Simulation summary

compound & space group & system & theory & volume occupied by a single inserted S atom [Å3] & difference in total cell magnetic moment (with minus without one interstitial S atom) [μ_B] \\
\hline
YAl3N4 & Cm & interstitial S & r2SCAN & 19.1 & 0.00 \\